Simulation summary

DFT (r2SCAN) run on GaLaRh2Sn (space group P4/nmm) finished: optical reflectivity R at 450 nm = 52 %, optical reflectivity R at 550 nm = 54 %, optical reflectivity R at 633 nm = 48 %, optical reflectivity R at 650 nm = 47 %
DFT (r2SCAN) run on MnCo2GaC (space group P4/mmm) finished: optical reflectivity R at 450 nm = 42 %, optical reflectivity R at 550 nm = 47 %, optical reflectivity R at 633 nm = 48 %, optical reflectivity R at 650 nm = 48 %
DFT (r2SCAN) run on Mg6ZnAl (space group P-6m2) finished: optical reflectivity R at 450 nm = 87 %, optical reflectivity R at 550 nm = 86 %, optical reflectivity R at 633 nm = 86 %, optical reflectivity R at 650 nm = 86 %
DFT (r2SCAN) run on Hf5Nb (space group P-62m) finished: optical reflectivity R at 450 nm = 58 %, optical reflectivity R at 550 nm = 61 %, optical reflectivity R at 633 nm = 57 %, optical reflectivity R at 650 nm = 57 %
DFT (r2SCAN) run on La5Ni2Cu5 (space group C2/m) finished: optical reflectivity R at 450 nm = 52 %, optical reflectivity R at 550 nm = 56 %, optical reflectivity R at 633 nm = 58 %, optical reflectivity R at 650 nm = 59 %
DFT (r2SCAN) run on AlSc3 (space group P63/mmc) finished: optical reflectivity R at 450 nm = 45 %, optical reflectivity R at 550 nm = 49 %, optical reflectivity R at 633 nm = 56 %, optical reflectivity R at 650 nm = 56 %
DFT (r2SCAN) run on Cu3Ge (space group Imm2) finished: optical reflectivity R at 450 nm = 64 %, optical reflectivity R at 550 nm = 70 %, optical reflectivity R at 633 nm = 69 %, optical reflectivity R at 650 nm = 69 %
DFT (r2SCAN) run on C3OS4Sc8 (space group R-3m) finished: optical reflectivity R at 450 nm = 33 %, optical reflectivity R at 550 nm = 33 %, optical reflectivity R at 633 nm = 28 %, optical reflectivity R at 650 nm = 27 %
DFT (r2SCAN) run on Bi2Ge2Mg5 (space group Cmce) finished: optical reflectivity R at 450 nm = 58 %, optical reflectivity R at 550 nm = 58 %, optical reflectivity R at 633 nm = 56 %, optical reflectivity R at 650 nm = 56 %
DFT (r2SCAN) run on CrIrPtV (space group Pmmm) finished: optical reflectivity R at 450 nm = 65 %, optical reflectivity R at 550 nm = 60 %, optical reflectivity R at 633 nm = 60 %, optical reflectivity R at 650 nm = 60 %
DFT (r2SCAN) run on Ge2IrSr (space group Cmcm) finished: optical reflectivity R at 450 nm = 40 %, optical reflectivity R at 550 nm = 49 %, optical reflectivity R at 633 nm = 50 %, optical reflectivity R at 650 nm = 50 %
DFT (r2SCAN) run on Ca2Ga2Ni3 (space group C2/m) finished: optical reflectivity R at 450 nm = 44 %, optical reflectivity R at 550 nm = 50 %, optical reflectivity R at 633 nm = 57 %, optical reflectivity R at 650 nm = 57 %